Computed values

We ran DFT (PBEsol) on PbZnSSe (space group P4/mmm) and found that its cell volume is 89.24 Å³ and its number of formula units Z is 1.
We ran MACE-MPA-0 (machine-learned potential) on ordered Hf0.5Ti0.5Si (space group Pmc21) and found that its volume of the unit cell is 128.0 Å³ and its number of atoms in the cell is 8.
We ran vdW-DF3-opt1 on BaMgSeS (space group Pmm2) and found that its unit cell volume (8 atoms) is 212.4 Å³.
When Mn2CrO5 (space group P-1) is calculated with r2SCAN meta-GGA, the unit-cell volume (16 atoms) is 157.4 Å³ and the volume per atom is 9.840 Å³.
We ran r2SCAN meta-GGA on BaW3N6 (space group P63/mcm) and found that its volume of the conventional unit cell (20 atoms) is 299.6 Å³ and its volume per atom is 14.98 Å³.
When BiRuO3 (space group R3c) is calculated with LAK (remark: doubtful: it relaxed to a cell whose proportions differ from the given one's by over 8%), the volume of the conventional unit cell (hexagonal axes) is 392.1 Å³ and the number of atoms in the cell is 30.
We ran MS-PBEl on Ir8PdPt (space group P4/m) and found that its conventional cell volume is 140.7 Å³ and its number of atoms in the cell is 10.
When Mg3CoAu2 (space group P4/mmm) is calculated with r2SCAN meta-GGA (remark: doubtful: the cells may be in different spin or electronic states, so their differences needn't come from the stated change), the unit cell volume is 96.09 Å³ and the number of formula units Z is 1.
When Al5N2P2Sb (space group R3m) is calculated with SevenNet-0 (machine-learned potential), the cell volume (hexagonal axes) is 521.1 Å³, the number of formula units Z is 3 and the volume per atom is 17.37 Å³.
When zinc molybdate (space group P2/c) is calculated with PET-OMAD-S (machine-learned potential), the unit cell volume (Z = 2) is 130.1 Å³.
When AgRhS2 (space group R-3m) is calculated with HSE06 hybrid DFT, the unit cell volume (hexagonal axes) is 231.5 Å³ and the number of atoms in the cell is 12.
When Sc3Ni2Si3 (space group Cmcm) is calculated with DFT (PBE), the volume of the conventional unit cell is 504.6 Å³ and the number of formula units Z is 4.